Computed values

When Y4As3Te (space group Pmmm) is calculated with r2SCAN+rVV10, the interband contribution to ε_2 at 0.5 eV is 3.9, the interband contribution to ε_2 at 0.75 eV is 2.2, the interband contribution to ε_2 at 1 eV is 1.2, the interband contribution to ε_2 at 1.25 eV is 0.76, the interband contribution to ε_2 at 1.5 eV is 2.5 and the interband contribution to ε_2 at 2 eV is 5.7.
We ran DFT (r2SCAN) on BaMgAlGe2 (space group I-4m2) and found that its interband contribution to ε_2 at 3 eV is 19 and its interband contribution to ε_2 at 5 eV is 8.1.
When SrRuRhB₂ (space group I4̄m2, tetragonal) is calculated with DFT (r2SCAN), the interband contribution to ε_2 at 0.5 eV is 0.20, the interband contribution to ε_2 at 0.75 eV is 0.14, the interband contribution to ε_2 at 1 eV is 3.8, the interband contribution to ε_2 at 1.25 eV is 6.3, the interband contribution to ε_2 at 1.5 eV is 5.0 and the interband contribution to ε_2 at 2 eV is 10.
When TiFe₆Al (space group P4/mmm, tetragonal) is calculated with DFT (r2SCAN), the interband contribution to ε_2 at 0.5 eV is 62, the interband contribution to ε_2 at 0.75 eV is 62, the interband contribution to ε_2 at 1 eV is 45, the interband contribution to ε_2 at 1.25 eV is 38, the interband contribution to ε_2 at 1.5 eV is 33 and the interband contribution to ε_2 at 2 eV is 24.